compound; space group; method; remark; d ln μ/d ln V of the magnetic moment μ; bulk modulus [GPa]
Co5 Pd1; Cmmm, orthorhombic; r2SCAN meta-GGA; -; 0.35; 198
In6 Mg1 Sc5; Immm, orthorhombic; r2SCAN meta-GGA; -; 0.44; 69.0
Co1 Sc1 V1; Imma, orthorhombic; r2SCAN meta-GGA; -; 17.6; 113
As3 Ba2 Sr3; P6_3/mcm, hexagonal; r2SCAN+rVV10; -; -0.28; 29.8
Cr6 P4 Ti1; P-6m2, hexagonal; r2SCAN meta-GGA; -; 3.61; 140
V2Rh3Zn; P4/mmm; r2SCAN meta-GGA; -; 3.83; 215
Fe1 Ge2 Rh1 Y1; I-4m2, tetragonal; r2SCAN meta-GGA; -; 0.70; 126
Co1 La1 Ru1; Imma, orthorhombic; r2SCAN meta-GGA; -; 0.68; 95.6
Pr5 Tl3; I4/mcm, tetragonal; r2SCAN meta-GGA; 4f moments left out; 5.70; 45.3
La2Nb2O5S2; I4/mmm; r2SCAN meta-GGA; -; 0.48; 129
Cr2Ni9Sn; P4/mmm; r2SCAN meta-GGA; -; 2.19; 189
La6 Ni1 Te2; P-62m, hexagonal; r2SCAN+rVV10; -; 6.97; 46.0
Ce1 Si5; Immm, orthorhombic; r2SCAN meta-GGA; -; 12.0; 86.2
Ga4 Mn3; C2/m, monoclinic; r2SCAN meta-GGA; -; 1.02; 79.0
Cr2 Ga2 V3; C2/m, monoclinic; r2SCAN meta-GGA; -; 3.45; 112
Au1 Rh1 V6; Pm-3, cubic; r2SCAN meta-GGA; -; 6.43; 192
Fe1 N1 Zr3; Cmcm, orthorhombic; r2SCAN meta-GGA; -; 2.79; 139
Au3 V2; P4/nmm, tetragonal; r2SCAN meta-GGA; -; 1.06; 135
Ni3 Rh4; Cm, monoclinic; r2SCAN meta-GGA; -; 2.94; 233
Bi1 Mg5 Sc6; Cmmm, orthorhombic; r2SCAN meta-GGA; -; 2.03; 53.9
Al13 La16; P-62m, hexagonal; r2SCAN meta-GGA; -; 9.84; 44.7
Ba1 Fe2 Ir1 O8; C2/m, monoclinic; r2SCAN+U; -; 0.28; 105
V3Pd2Pt3; Immm; r2SCAN meta-GGA; -; 2.26; 197
Fe4 Si4 Zr3; Immm, orthorhombic; r2SCAN meta-GGA; -; 1.52; 151
Al1 La5; C2/m, monoclinic; r2SCAN meta-GGA; -; 5.07; 24.7
LaMn2AsN2; P21/m; r2SCAN meta-GGA; -; 0.48; 81.7
Co3 Ir12 Rh1; P4/mmm, tetragonal; r2SCAN meta-GGA; -; 1.25; 327
Ba2Ca2Sb2F; I4/mmm; r2SCAN+rVV10; -; 1.00; 39.4
NiAs-type VP; P63/mmc; r2SCAN meta-GGA; -; 3.04; 112
Nb2 Sc1 Zn6; P6/mmm, hexagonal; r2SCAN meta-GGA; -; -0.57; 124
Al9 Pt3 Y2; C2/c, monoclinic; r2SCAN meta-GGA; -; 0.82; 126